At the r²SCAN+rVV10 level, C7H7N3O (P21/c) shows a distance to the next valence band of 0.00 eV.
At the r²SCAN level, the Ba-La-Mg compound BaLaMg10 (Pmmm) shows a mean Bader charge (Ba) of 1.04 e, a mean Bader charge (La) of 1.11 e and a mean Bader charge (Mg) of -0.22 e.
According to r²SCAN and HSE06, the calcium yttrium ruthenium oxide Ca2YRuO6 (P21/c) has a strongest infrared line of 509 cm-1, a strongest infrared line's intensity of 1828 km/mol, a total infrared intensity of 12531 km/mol and a highest polar longitudinal frequency of 741 cm-1.
According to r²SCAN, Sr2Pd4CuSn3 (P-4m2) has a field gradient Vzz (Sr) of -0.85 ×10²¹ V/m², a field gradient's asymmetry (Sr) of 0.29, a quadrupole coupling size (Sr) of 6.27 MHz, a highest NQR line (Sr) of 1.04 MHz, a field gradient Vzz (Cu) of 1.70 ×10²¹ V/m² and a field gradient's asymmetry (Cu) of 0.00.
At the r²SCAN with HSE06 band edges level, H in an interstitial position (H_i) in barium phosphide BaP8 (P-1) (growth conditions giving the lowest defect formation energy) shows a formation energy with Fermi level at valence band top (charge +1) of 0.45 eV and a formation energy with Fermi level at valence band top (charge -1) of 2.45 eV.
At the r²SCAN+rVV10 level, C16H14N2OS (P21) shows a volume of 9.8 Å³ per atom.
According to r²SCAN with HSE06 band edges, substitutional Mo on the Ti site (Mo_Ti) in ordered PbZr0.5Ti0.5O3 (R3m) has a unpaired electrons (charge +2) of 0.00, a unpaired electrons (charge +1) of 1, a unpaired electrons (charge 0) of 2 and a unpaired electrons (charge -1) of 3.
According to r²SCAN, the gold tin phosphide AuSn2P (R3m) has a nearest neighbours (Sn–P) of 2.76 Å and a nearest neighbours (Au–Sn) of 2.86 Å.
At the LDA level, pyrite FeS2 (Pa-3) shows a spin moment of Fe of 0.00 μB.
According to r²SCAN, CsCl-type OsSi has an interband ε2 (3 eV) of 16 and an interband ε2 (5 eV) of 10.
At the r²SCAN+rVV10 level, Y5SiTe4 (I4/m) shows an elastic constant (C11) of 134 GPa, an elastic constant (C12) of 37.9 GPa, an elastic constant (C13) of 20.2 GPa, an elastic constant (C33) of 168 GPa, an elastic constant (C44) of 24.7 GPa and an elastic constant (C66) of 33.6 GPa.
At the r²SCAN+rVV10 level, RbTbSe2(0001) [R-3m] on a SeO2(100) [P42/mbc] substrate shows a work of separation of 0.60 J/m², a shortest distance across of 2.77 Å and an interface dipole of -4.54 eV.